DFT results

According to r2SCAN+rVV10, C17H11LaO11 (P-1) has a stiffness coefficient c24 of -5.8 GPa, a stiffness coefficient c25 of -3.6 GPa, a stiffness coefficient c26 of 3.9 GPa, a stiffness coefficient c34 of -14.1 GPa, a stiffness coefficient c35 of 1.1 GPa and a stiffness coefficient c36 of -0.8 GPa.

According to r2SCAN, Mo2Rh3Zn (P4/mmm) has a stiffness coefficient c11 of 466 GPa, a stiffness coefficient c12 of 113 GPa, a stiffness coefficient c13 of 187 GPa, a stiffness coefficient c33 of 345 GPa, a stiffness coefficient c44 of 154 GPa and a stiffness coefficient c66 of 83.9 GPa.

According to r2SCAN, CoSeS (Pmn21) has a stiffness coefficient c11 of 175 GPa, a stiffness coefficient c12 of 57.9 GPa, a stiffness coefficient c13 of 70.1 GPa, a stiffness coefficient c22 of 213 GPa, a stiffness coefficient c23 of 70.1 GPa and a stiffness coefficient c33 of 199 GPa.

According to r2SCAN, ScNiZn11 (C2/m) has a stiffness coefficient c44 of 77.5 GPa, a stiffness coefficient c55 of 55.9 GPa, a stiffness coefficient c66 of 43.2 GPa, a stiffness coefficient c15 of -4.7 GPa, a stiffness coefficient c25 of 1.9 GPa and a stiffness coefficient c35 of 4.6 GPa.

According to r2SCAN, Ba2Pt3O8 (C2/m) has a stiffness coefficient c44 of 38.0 GPa, a stiffness coefficient c55 of 44.9 GPa, a stiffness coefficient c66 of 13.7 GPa, a stiffness coefficient c15 of -1.9 GPa, a stiffness coefficient c25 of -4.5 GPa and a stiffness coefficient c35 of -6.2 GPa.

At the r2SCAN level, YMg3Cu (Cmmm) shows a stiffness coefficient c11 of 89.8 GPa, a stiffness coefficient c12 of 20.2 GPa, a stiffness coefficient c13 of 52.2 GPa, a stiffness coefficient c22 of 85.9 GPa, a stiffness coefficient c23 of 43.7 GPa and a stiffness coefficient c33 of 64.1 GPa.

At the r2SCAN level, Sr2Ni3Zn2 (C2/m) shows a stiffness coefficient c44 of 28.8 GPa, a stiffness coefficient c55 of 14.5 GPa, a stiffness coefficient c66 of 22.3 GPa, a stiffness coefficient c15 of -4.1 GPa, a stiffness coefficient c25 of 6.9 GPa and a stiffness coefficient c35 of -3.1 GPa.

According to r2SCAN, TbRhSi3 (I4mm) has a stiffness coefficient c11 of 201 GPa, a stiffness coefficient c12 of 85.6 GPa, a stiffness coefficient c13 of 95.4 GPa, a stiffness coefficient c33 of 232 GPa, a stiffness coefficient c44 of 66.5 GPa and a stiffness coefficient c66 of 53.1 GPa.

According to r2SCAN, Ni3Bi2S2 (C2/m) has a stiffness coefficient c11 of 105 GPa, a stiffness coefficient c12 of 58.7 GPa, a stiffness coefficient c13 of 48.7 GPa, a stiffness coefficient c22 of 98.5 GPa, a stiffness coefficient c23 of 44.5 GPa and a stiffness coefficient c33 of 98.2 GPa.

According to r2SCAN+rVV10, ScPSe4 (P-1) has a stiffness coefficient c44 of 6.4 GPa, a stiffness coefficient c55 of 11.1 GPa, a stiffness coefficient c66 of 18.9 GPa, a stiffness coefficient c14 of 2.2 GPa, a stiffness coefficient c15 of -5.4 GPa and a stiffness coefficient c16 of -17.7 GPa.

According to r2SCAN+U, SrMn(BO3)2 (R-3) has a stiffness coefficient c15 of -22.3 GPa.

At the r2SCAN level, K2S2O7 (C2/c) shows a stiffness coefficient c11 of 51.6 GPa, a stiffness coefficient c12 of 15.2 GPa, a stiffness coefficient c13 of 13.2 GPa, a stiffness coefficient c22 of 56.0 GPa, a stiffness coefficient c23 of 16.0 GPa and a stiffness coefficient c33 of 57.7 GPa.

According to r2SCAN, Ca3WO6 (P21/c) has a stiffness coefficient c46 of -6.2 GPa.

According to r2SCAN+rVV10 and r2SCAN, InTe (R3m) has a stiffness coefficient c11 of 57.4 GPa, a stiffness coefficient c12 of 18.1 GPa, a stiffness coefficient c13 of 10.8 GPa, a stiffness coefficient c33 of 27.6 GPa, a stiffness coefficient c44 of 9.5 GPa and a stiffness coefficient c14 of 2.7 GPa.

According to r2SCAN, Ta4NiPt (P4/mcc) has a stiffness coefficient c11 of 370 GPa, a stiffness coefficient c12 of 200 GPa, a stiffness coefficient c13 of 142 GPa, a stiffness coefficient c33 of 456 GPa, a stiffness coefficient c44 of 108 GPa and a stiffness coefficient c66 of 83.5 GPa.

At the r2SCAN level, Ba2MgCu3As4 (P-4m2) shows a stiffness coefficient c11 of 111 GPa, a stiffness coefficient c12 of 54.4 GPa, a stiffness coefficient c13 of 44.4 GPa, a stiffness coefficient c33 of 98.0 GPa, a stiffness coefficient c44 of 52.9 GPa and a stiffness coefficient c66 of 34.1 GPa.